Calculated properties

Crystal & Space group & Theory & Result \\
\hline
orthorhombic yttrium molybdate & Pbcn & r2SCAN & Bader partial charge averaged over Y sites 2.36 e; Bader partial charge averaged over Mo sites 2.77 e; Bader partial charge averaged over O sites -1.09 e \\
HK3OS4W & Pmn21 & r2SCAN+rVV10 & Bader partial charge averaged over K sites 0.84 e; Bader partial charge averaged over W sites 2.14 e; Bader partial charge averaged over O sites -1.05 e; Bader partial charge averaged over H sites -0.08 e; Bader partial charge averaged over S sites -0.88 e \\
CoGe3Y & I4mm & r2SCAN & Bader partial charge averaged over Y sites 1.72 e; Bader partial charge averaged over Co sites -0.54 e; Bader partial charge averaged over Ge sites -0.40 e \\
ordered Hf1.5Zr0.5Si & Fmm2 & r2SCAN & Bader partial charge averaged over Hf sites 0.77 e; Bader partial charge averaged over Zr sites 1.01 e; Bader partial charge averaged over Si sites -1.67 e \\